{"compound": "Ba₁₀Bi₄O₃", "space_group": "I4/mmm", "method": "r²SCAN+rVV10", "conventional cell volume (34 atoms) [Å³]": 1150}
{"compound": "NbVNi₄", "space_group": "Cmmm", "method": "PBEsol", "remark": "doubtful: it relaxed to a cell whose proportions differ from the given one's by over 8%", "conventional cell volume (Z = 2) [Å³]": 144.2}
{"compound": "MnCo₅Ni₂", "space_group": "I4/mmm", "method": "PBEsol", "conventional cell volume (Z = 2) [Å³]": 168.3, "volume per atom [Å³]": 10.52}
{"compound": "MgSn₅", "space_group": "P6̄2m", "method": "r2SCAN", "conventional cell volume (Z = 1) [Å³]": 155.2}
{"compound": "LaMnSi₂", "space_group": "Cmcm", "method": "SevenNet-0 (machine-learned potential)", "conventional cell volume (Z = 4) [Å³]": 297.4, "volume per atom [Å³]": 18.58}
{"compound": "Ba₄PbSn₅O₁₅", "space_group": "P4/mmm", "method": "MACE-MPA-0 (machine-learned potential)", "conventional cell volume (Z = 1) [Å³]": 363.1, "volume per atom [Å³]": 14.52}
{"compound": "cubic zirconia", "method": "SevenNet-l3i5 (machine-learned potential)", "conventional cell volume [Å³]": 136.5, "number of atoms in the cell": 12}
{"compound": "Co₂Pt₅Ni₃", "space_group": "C2/m", "method": "PET-OMat-S (machine-learned potential)", "conventional cell volume [Å³]": 267.4, "number of formula units Z": 2}
{"compound": "Hg₅Cu", "space_group": "P4/mmm", "method": "PBEsol", "conventional cell volume [Å³]": 124.3, "number of atoms in the cell": 6, "volume per atom [Å³]": 20.72}
{"compound": "ZrTi₂Ga", "space_group": "Amm2", "method": "r2SCAN", "conventional cell volume [Å³]": 729.2, "number of atoms in the cell": 40}
{"compound": "Mg₂Cd₃S₅", "space_group": "R3̄m", "method": "SevenNet-l3i5 (machine-learned potential)", "conventional cell volume (hexagonal axes) [Å³]": 592.8, "number of formula units Z": 3}
{"compound": "Cs₃Ce(PO₄)₂", "space_group": "P3̄m1", "method": "r²SCAN+U", "conventional cell volume [Å³]": 261.5, "number of atoms in the cell": 14}
{"compound": "In₂Ga₃As₄Sb", "space_group": "Cm", "method": "GFN1-xTB (tight binding)", "conventional cell volume [Å³]": 510.2, "number of formula units Z": 2, "volume per atom [Å³]": 25.51}
{"compound": "Ge", "space_group": "P43212", "method": "Tersoff (force field)", "conventional cell volume (12 atoms) [Å³]": 261.4}
{"compound": "silver chromium diselenide (AgCrSe₂)", "space_group": "R3m", "method": "r²SCAN+rVV10", "conventional cell volume (hexagonal axes) [Å³]": 250.0, "number of formula units Z": 3, "volume per atom [Å³]": 20.83}
{"compound": "Si(HPO₄)₂", "space_group": "P1", "method": "r²SCAN+rVV10", "conventional cell volume [Å³]": 137.2, "number of formula units Z": 1, "volume per atom [Å³]": 10.55}
{"compound": "SrMgNiPdSi₂", "space_group": "P2₁/m", "method": "PBEsol", "conventional cell volume (12 atoms) [Å³]": 217.0}
{"compound": "CoRh₄Ti₅", "space_group": "P4/mmm", "method": "PBEsol", "conventional cell volume [Å³]": 141.1, "number of formula units Z": 1}
{"compound": "CrIr", "space_group": "P6̄m2", "method": "PBEsol", "conventional cell volume [Å³]": 25.48, "number of atoms in the cell": 2}
{"compound": "3R-zirconium dichloride", "method": "r²SCAN+rVV10", "conventional cell volume (hexagonal axes, Z = 3) [Å³]": 192.8}
{"compound": "ZnIn₄SiN₆", "space_group": "Cm", "method": "PBE", "conventional cell volume (24 atoms) [Å³]": 336.7}
{"compound": "barium cyanamide (BaCN₂)", "space_group": "R3̄m", "method": "r2SCAN", "conventional cell volume (hexagonal axes, Z = 3) [Å³]": 245.3, "volume per atom [Å³]": 20.44}
{"compound": "CoZnO₂", "space_group": "Cm", "method": "rigid-ion Morse (force field)", "conventional cell volume [Å³]": 94.60, "number of atoms in the cell": 8, "volume per atom [Å³]": 11.82}
{"compound": "YNiAl2", "space_group": "Cmcm", "method": "LDA", "conventional cell volume (Z = 4) [Å³]": 269.8}
{"compound": "HfPt₂In", "space_group": "P4/mmm", "method": "LDA", "conventional cell volume (Z = 1) [Å³]": 70.35, "volume per atom [Å³]": 17.59}
{"compound": "Al₂Ga₂NAs₃", "space_group": "Cm", "method": "HSE06", "conventional cell volume (16 atoms) [Å³]": 308.0, "volume per atom [Å³]": 19.25}
{"compound": "Cs5F4Cl", "space_group": "C2/m", "method": "r²SCAN+D3(BJ)-ATM", "conventional cell volume [Å³]": 590.4, "number of atoms in the cell": 20}
{"compound": "HfPt₂", "space_group": "I4/mmm", "method": "r2SCAN", "conventional cell volume [Å³]": 103.0, "number of atoms in the cell": 6}
{"compound": "bismuth scandate (BiScO₃)", "space_group": "Pcca", "method": "HSE06", "conventional cell volume (20 atoms) [Å³]": 307.3, "volume per atom [Å³]": 15.37}
{"compound": "NaLiSi2", "space_group": "C2/c", "method": "LDA", "conventional cell volume [Å³]": 628.5, "number of atoms in the cell": 32, "volume per atom [Å³]": 19.64}
{"compound": "Sr₂PdZnAl₆", "space_group": "R3̄", "method": "r2SCAN", "conventional cell volume (hexagonal axes, 30 atoms) [Å³]": 655.5, "volume per atom [Å³]": 21.85}
{"compound": "Eu₂Pt₆NiIn₁₆", "space_group": "Cmmm", "method": "PBE+U", "conventional cell volume [Å³]": 1135, "number of formula units Z": 2}